r2SCAN meta-GGA predicts that K2GeSe3 [P-1] has a volume of the conventional unit cell (Z = 2) of 383.2 Å³.
HSE06 hybrid DFT predicts that LaNiRuGe2 [F222] has a volume of the conventional unit cell of 357.7 Å³, a number of formula units Z of 4 and a volume per atom of 17.89 Å³.
r2SCAN meta-GGA predicts that Sc2Mg2Ag3 [R-3m] has a volume of the conventional unit cell (hexagonal axes, 21 atoms) of 430.9 Å³ and a volume per atom of 20.52 Å³.
r2SCAN+rVV10 gives monoclinic Li2ZrO3 [C2/c] a volume of the conventional unit cell (Z = 4) of 239.8 Å³.
r2SCAN+U gives spinel CoFe2O4 a volume of the conventional unit cell (Z = 8) of 604.2 Å³.
r2SCAN+rVV10 gives Hf2VCN2 [P3m1] a volume of the conventional unit cell of 65.07 Å³, a number of formula units Z of 1 and a volume per atom of 10.85 Å³.
DFT (PBEsol) predicts that BaSn3O6 [R3m] has a volume of the conventional unit cell (hexagonal axes) of 425.6 Å³ and a number of atoms in the cell of 30.
r2SCAN meta-GGA predicts that WPt2Cu [P4/mmm] has a volume of the conventional unit cell of 57.64 Å³ and a number of formula units Z of 1.